| Formula | Theory | Remark | Result |
|---|---|---|---|
| Ag3AsS4(010)/YOF(01-12), fit 2 | r²SCAN+rVV10 | - | ideal work of separation (W_sep) 0.625 J/m²; minimum interfacial distance 2.34 Å; potential step due to the interface dipole 0.765 eV |
| Re(0001) coating on tugarinovite-type WO2(111) | r²SCAN+rVV10 | - | separation work 2.85 J/m²; W_ad (capped at 2γ_metal) 2.85 J/m²; angle of contact 96 degrees; interlayer distance at the interface 2.05 Å |
| R-3m Y2C(10-14) on P63/m Si3N4(10-10) | r²SCAN+rVV10 | this method failed a lab check: work of separation | ideal work of separation (W_sep) 3.25 J/m² |
| P6/mmm TaB2(0001) on P63mc AlN(0001)B, fit 2 | r²SCAN+rVV10 | this method failed a lab check: work of separation | ideal work of separation (W_sep) 4.69 J/m² |
| P6/mmm ThNi2(0001) on Fm-3m Cs2PbCl6(111) | r²SCAN+rVV10 | this method failed a lab check: work of separation | ideal work of separation (W_sep) 2.59 J/m² |
| Pd(001) coating on anti-anatase-type Mo2N(001) | r²SCAN+rVV10 | this method failed its lab check | separation work 3.69 J/m²; W_ad (capped at 2γ_metal) 3.69 J/m²; angle of contact 41 degrees |
| ZnSiAs2(100)/hexagonal CuAlO2(10-10) | r²SCAN+rVV10 | - | ideal work of separation (W_sep) 0.78 J/m²; minimum interfacial distance 2.11 Å; potential step due to the interface dipole 0.40 eV |
| LiCl(100)/c-BN(100) | r²SCAN+rVV10 | - | ideal work of separation (W_sep) 1.16 J/m²; minimum interfacial distance 1.96 Å; potential step due to the interface dipole -0.714 eV |